Calculated properties

Q: What does r2SCAN give for BClMg2N2 (Pbca, no. 61) (300 K)?
A: The ω at 50% κ_ph accumulation (100 nm grains) is 66 1/cm and the ω at 90% κ_ph accumulation (100 nm grains) is 327 1/cm.

Task: estimate the r2SCAN result for NaLi2LaP2 (P-3m1) (at 300 K).
Answer: ω at 50% κ_ph accumulation (100 nm grains) 68 1/cm and ω at 90% κ_ph accumulation (100 nm grains) 208 1/cm

Task: estimate the r²SCAN+rVV10 result for AgGaSe3Zn (Cm, no. 8) (300 K).
Answer: ω at 50% κ_ph accumulation (100 nm grains) 49 1/cm and ω at 90% κ_ph accumulation (100 nm grains) 116 1/cm

Q: What does r²SCAN+rVV10 give for BaAs (P-62m) (at 300 K)?
A: The ω at 50% κ_ph accumulation (100 nm grains) is 50 1/cm and the ω at 90% κ_ph accumulation (100 nm grains) is 98 1/cm.

Q: What does r2SCAN give for Al2BeN4Si (I-42m, no. 121) (300 K)?
A: The ω at 50% κ_ph accumulation (100 nm grains) is 240 1/cm and the ω at 90% κ_ph accumulation (100 nm grains) is 418 1/cm.

Q: What does r²SCAN+rVV10 give for Ba3S6ScY (R-3c, no. 167) (300 K)?
A: The ω at 50% κ_ph accumulation (100 nm grains) is 54 1/cm and the ω at 90% κ_ph accumulation (100 nm grains) is 206 1/cm.

Q: What does r2SCAN give for PrBi2O4Br (P4/mmm) (at 300 K)?
A: The ω at 50% κ_ph accumulation (100 nm grains) is 67 1/cm and the ω at 90% κ_ph accumulation (100 nm grains) is 302 1/cm.

Task: estimate the r2SCAN result for diopside-type CaGe2MgO6 (300 K).
Answer: ω at 50% κ_ph accumulation (100 nm grains) 93 1/cm and ω at 90% κ_ph accumulation (100 nm grains) 261 1/cm

Q: What does r2SCAN give for O10P2Sn5 (P-1, no. 2) (300 K)?
A: The ω at 50% κ_ph accumulation (100 nm grains) is 29 1/cm and the ω at 90% κ_ph accumulation (100 nm grains) is 190 1/cm.

Task: estimate the r²SCAN+U result for AsLi2Ni3O8 (R-3, no. 148) (600 K).
Answer: ω at 50% κ_ph accumulation (100 nm grains) 107 1/cm and ω at 90% κ_ph accumulation (100 nm grains) 264 1/cm

Task: estimate the r2SCAN result for tetragonal lanthanum oxyfluoride (600 K).
Answer: ω at 50% κ_ph accumulation (100 nm grains) 100 1/cm and ω at 90% κ_ph accumulation (100 nm grains) 346 1/cm

Task: estimate the r2SCAN result for Y4Al2O9 (P21/c) (at 600 K).
Answer: ω at 50% κ_ph accumulation (100 nm grains) 48 1/cm and ω at 90% κ_ph accumulation (100 nm grains) 383 1/cm

Q: What does r2SCAN give for AlCe3MgS7 (P63, no. 173) (600 K)?
A: The ω at 50% κ_ph accumulation (100 nm grains) is 40 1/cm and the ω at 90% κ_ph accumulation (100 nm grains) is 164 1/cm.

Task: estimate the r²SCAN+rVV10 result for Ag2Al2SeTe3 (C2, no. 5) (300 K).
Answer: ω at 50% κ_ph accumulation (100 nm grains) 35 1/cm and ω at 90% κ_ph accumulation (100 nm grains) 101 1/cm

Q: What does r2SCAN give for GaIn5S8 (I-4, no. 82) (300 K)?
A: The ω at 50% κ_ph accumulation (100 nm grains) is 38 1/cm and the ω at 90% κ_ph accumulation (100 nm grains) is 140 1/cm.

Task: estimate the r²SCAN+U result for MgMnO3 (Pnma, no. 62) (300 K).
Answer: ω at 50% κ_ph accumulation (100 nm grains) 120 1/cm and ω at 90% κ_ph accumulation (100 nm grains) 377 1/cm

Q: What does r2SCAN give for Dy3GaNiSe7 (P63, no. 173) (600 K)?
A: The ω at 50% κ_ph accumulation (100 nm grains) is 30 1/cm and the ω at 90% κ_ph accumulation (100 nm grains) is 81 1/cm.

Q: What does r²SCAN+U give for MoO6ScW (P-31c, no. 163) (600 K)?
A: The ω at 50% κ_ph accumulation (100 nm grains) is 74 1/cm and the ω at 90% κ_ph accumulation (100 nm grains) is 227 1/cm.

Q: What does r2SCAN give for Be2SnSiP4 (I-4) (at 600 K)?
A: The ω at 50% κ_ph accumulation (100 nm grains) is 92 1/cm and the ω at 90% κ_ph accumulation (100 nm grains) is 234 1/cm.

Task: estimate the r2SCAN result for palladium sulfate (C2/c, no. 15) (300 K).
Answer: ω at 50% κ_ph accumulation (100 nm grains) 71 1/cm and ω at 90% κ_ph accumulation (100 nm grains) 183 1/cm

Task: estimate the r2SCAN result for Al5Bi3O12 (Ia-3d, no. 230) (300 K).
Answer: ω at 50% κ_ph accumulation (100 nm grains) 79 1/cm and ω at 90% κ_ph accumulation (100 nm grains) 397 1/cm

Q: What does r2SCAN give for IrK2O7Sm2 (R-3c, no. 167) (600 K)?
A: The ω at 50% κ_ph accumulation (100 nm grains) is 50 1/cm and the ω at 90% κ_ph accumulation (100 nm grains) is 148 1/cm.

Q: What does r2SCAN give for FO3SeY (P21/c, no. 14) (300 K)?
A: The ω at 50% κ_ph accumulation (100 nm grains) is 63 1/cm and the ω at 90% κ_ph accumulation (100 nm grains) is 215 1/cm.

Q: What does r²SCAN+U+rVV10 give for Cl7CsTi2 (P2/c, no. 13) (600 K)?
A: The ω at 50% κ_ph accumulation (100 nm grains) is 35 1/cm and the ω at 90% κ_ph accumulation (100 nm grains) is 259 1/cm.